Calculated properties

Calculations on TbCuAl (P$\bar{6}$2m, no. 189) with DFT-r2SCAN yield a bulk modulus K of 88 GPa.